Computed values

| Formula | Space group | Functional | Result |
|---|---|---|---|
| monoclinic Sn3WO6 | C2/c, #15 | r2SCAN+U | cell volume V (80 atoms) 1354 Å³ |
| MgCuO2 | P-6m2 | SevenNet-0 (machine-learned potential) | unit cell volume (4 atoms) 45.14 Å³ |
| trigonal GaAl2N2P | P3m1, #156 | r²SCAN | volume of the unit cell 82.08 Å³; number of atoms in the cell 6 |
| trigonal Sc4CNS2 | P-3m1, #164 | r²SCAN | unit cell volume (8 atoms) 118.7 Å³; volume per atom 14.84 Å³ |
| rhombohedral Mg2SnSiO6 | R3, #146 | PBEsol | unit cell volume (hexagonal axes) 300.1 Å³; number of formula units Z 3 |
| cubic Ca6Ir7Al16 | Fm-3m, #225 | r²SCAN | unit cell volume (Z = 4) 2002 Å³ |
| rhombohedral AgAsO3 | R-3, #148 | r²SCAN | unit cell volume (hexagonal axes) 358.1 Å³; number of atoms in the cell 30 |
| orthorhombic sodium aluminum tetrafluoride | Cmcm, #63 | r²SCAN | volume of the conventional unit cell 281.8 Å³; number of formula units Z 4 |